DFT results

Gd3CuO6 (P-1)
functional: r2SCAN and HSE06
frequency ω of the strongest infrared-active mode: 315 cm⁻¹
absolute infrared intensity of the most intense band: 1472 km/mol
combined IR intensity of all vibrational modes: 7342 km/mol
maximum polar LO phonon wavenumber: 677 cm⁻¹

Ca2PdSrY (P4/mmm)
functional: r2SCAN meta-GGA
shortest Y–Pd distance: 2.74 angstrom
shortest Ca–Pd distance: 2.89 angstrom
shortest Sr–Ca distance: 3.99 angstrom

tantalum hemicarbide (0001) [P-3m1] grown on cesium hexafluorogermanate (111) [Fm-3m]
functional: r2SCAN+rVV10
closest atomic contact across the interface: 1.97 angstrom
interface dipole Δ: 2.87 eV

ClH2Na (Cmcm)
functional: r2SCAN+rVV10
enthalpy of formation: -1.00 eV per atom